DFT results

BaFe2Ti2O8 (C2/m)
functional: r2SCAN+U
volume of the unit cell (26 atoms): 305.8 Å³

triclinic CoRhIn2O8 (P-1, #2)
functional: HISS
unit cell volume (12 atoms): 130.5 Å³

Ca2PtAu (Amm2)
functional: HSE06
conventional cell volume: 195.4 Å³
number of formula units Z: 2

orthorhombic InAlAsP (Pmn21, #31)
functional: PBEsol
unit cell volume: 192.5 Å³
number of formula units Z: 2

PdGeO4 (Cmmm)
functional: r2SCAN
volume of the unit cell (12 atoms): 120.0 Å³

MnNiSb2S6 (C2)
functional: rev-vdW-DF2
cell volume V (Z = 2): 407.5 Å³
volume per atom: 20.37 Å³

cubic BiP (F-43m, #216)
functional: MACE-MPA-0 (machine-learned potential)
unit cell volume: 272.2 Å³
number of atoms in the cell: 8

monoclinic GeIr2O7 (P21/c, #14)
functional: r2SCAN+rVV10
volume of the unit cell: 416.8 Å³
number of formula units Z: 4